First-principles data

Formula	Symmetry	Functional	Result
monoclinic Mo2WTa	P2/m, monoclinic	r²SCAN	unit-cell volume 64.77 Å³; number of formula units Z 1
orthorhombic Ga3InAs2Sb2	Amm2, orthorhombic	r²SCAN	volume of the conventional unit cell 436.1 Å³; number of formula units Z 2
NaH2Sb3O9	P-1	GGA-PBEsol	unit cell volume (Z = 2) 393.1 Å³
cubic RuHfSn2O6	Fm-3m, cubic	SevenNet-l3i5 (machine-learned potential)	unit cell volume 530.3 Å³; number of atoms in the cell 40